First-principles data

| Crystal | Symmetry | Method | Result |
|---|---|---|---|
| TaMn3 | P3m1 | r2SCAN | shortest Mn–Mn distance 2.39 Å; NN Ta–Mn separation 2.85 Å |
| ZnNi4O8 | R-3m | r²SCAN+U | NN Ni–O separation 1.87 Å; NN Zn–O separation 2.10 Å |
| monoclinic potassium nickel protactinium oxide (K3Ni2PaO6) | C2/m | r²SCAN+U | NN Ni–O separation 2.16 Å; NN Pa–O separation 2.19 Å; NN K–O separation 2.63 Å |
| monoclinic iodine(V) oxide | P2_1/c | r2SCAN | NN I–O separation 1.78 Å |